Computed values

Crystal & Symmetry & Method & Result \\
\hline
Al₃AuY₄ & Pmm2 & BEEF-vdW & unit cell volume (Z = 1) 196.2 Å³; volume per atom 24.52 Å³ \\
Ag₄BaSb₂ & R-3m & HSE06 hybrid DFT & unit cell volume (hexagonal axes, Z = 3) 525.7 Å³ \\